When Ga2Te2Se (Cc) is calculated with r2SCAN and r2SCAN+rVV10 (remark: signs depend on the cell's orientation), the electrons' part of the Pockels coefficient (r33) is 6.20 pm/V, the electrons' part of the Pockels coefficient (r11) is 2.73 pm/V, the electrons' part of the Pockels coefficient (r13) is -2.35 pm/V, the electrons' part of the Pockels coefficient (r51) is -2.13 pm/V, the electrons' part of the Pockels coefficient (r53) is 1.76 pm/V and the electrons' part of the Pockels coefficient (r31) is 1.66 pm/V. We ran r²SCAN on Mg2GaSbO6 (R3) (remark: signs depend on the cell's orientation) and found that its electrons' part of the Pockels coefficient (r13) is 0.14 pm/V, its electrons' part of the Pockels coefficient (r33) is 0.87 pm/V, its electrons' part of the Pockels coefficient (r51) is 0.14 pm/V, its electrons' part of the Pockels coefficient (r11) is -0.18 pm/V, its electrons' part of the Pockels coefficient (r22) is -0.35 pm/V and its electrons' part of the Pockels coefficient (r41) is 0.00 pm/V.